Computed values

Within anisotropic Eliashberg theory in r2SCAN, hexagonal Ca3ZnAl2Si3 (space group P-62m, hexagonal) (spin-orbit: if heavy) is found to have an anisotropic Eliashberg Tc with the r2SCAN functional (incl. SOC correction, if any) of 1.3 K.